Simulation summary

Calculations on LaCuF6 [R-3m, No. 166] with r2SCAN yield a unit-cell volume (hexagonal axes) of 286.6 Å³, a number of formula units Z of 3 and a volume per atom of 11.94 Å³.
Calculations on bromargyrite (AgBr) with r2SCAN yield a volume of the conventional unit cell (8 atoms) of 193.6 Å³.
Calculations on CdAl2Cl8 [Pc, No. 7] with r2SCAN+rVV10 yield a conventional cell volume (22 atoms) of 577.5 Å³.
With LDA, we obtain for Sc2OsIn [Fm-3m] a unit cell volume of 284.8 Å³, a number of formula units Z of 4 and a volume per atom of 17.80 Å³.
Calculations on BiNbO4 [C2/c, No. 15] with SevenNet-l3i5 (machine-learned potential) yield a cell volume V of 329.5 Å³, a number of atoms in the cell of 24 and a volume per atom of 13.73 Å³.
Calculations on PbSiCSn [P3m1, No. 156] with MACE-MPA-0 (machine-learned potential) yield a volume of the unit cell of 170.9 Å³ and a number of formula units Z of 2.
Calculations on BaPtZn2Sn [I4mm, No. 107] with r2SCAN yield a volume of the unit cell (Z = 2) of 232.3 Å³ and a volume per atom of 23.23 Å³.
With MS-B86bl, we obtain for KMgZnBO3Cl2 [R3, No. 146] a cell volume V (hexagonal axes, Z = 3) of 607.2 Å³.